| Crystal | Symmetry | Theory | Result |
|---|---|---|---|
| FeCo2Ni2 | #2 | PET-OMat-S (machine-learned potential) | volume of the unit cell 54.96 Å³; number of atoms in the cell 5; volume per atom 10.99 Å³ |
| NiZnSn8 | C222 | r2SCAN | volume of the unit cell (Z = 2) 481.6 Å³; volume per atom 24.08 Å³ |
| In3P2As | Imm2 | r2SCAN | volume of the unit cell (12 atoms) 319.2 Å³ |
| Y2Sc5N7 | C2/m | PBEsol | volume of the unit cell 338.7 Å³; number of formula units Z 2 |
| antifluorite K2Se | Fm-3m | PBE0 | volume of the unit cell (12 atoms) 456.7 Å³; volume per atom 38.06 Å³ |
| TlAlCr2O8 | #12 | r2SCAN | volume of the unit cell 358.8 Å³; number of atoms in the cell 24 |
| K2NiCl4 | #123 | PET-OMAD-S (machine-learned potential) | volume of the unit cell 194.7 Å³; number of atoms in the cell 7 |
| Ti5C2N3 | #71 | GFN1-xTB (tight binding) | volume of the unit cell (Z = 2) 189.2 Å³ |
| CdSb2 | #98 | LDA | volume of the unit cell 359.0 Å³; number of atoms in the cell 12; volume per atom 29.92 Å³ |
| Ti2SiC | P63/mmc | r2SCAN | volume of the unit cell (8 atoms) 102.9 Å³ |
| MnS2 | #205 | PBE | volume of the unit cell 168.9 Å³; number of formula units Z 4; volume per atom 14.07 Å³ |
| CsScHf2O6 | #38 | r2SCAN | volume of the unit cell (20 atoms) 283.2 Å³ |
| BaGe(SO4)2 | R-3m | r2SCAN | volume of the unit cell (hexagonal axes) 466.6 Å³; number of formula units Z 3 |
| Sc2Rh4Ag2B | #139 | PBEsol | volume of the unit cell (18 atoms) 261.7 Å³ |
| SiC | #156 | WC | volume of the unit cell (Z = 5) 105.1 Å³ |
| ZrTe2 | #166 | r2SCAN+D3(BJ) | volume of the unit cell (hexagonal axes, 27 atoms) 843.1 Å³ |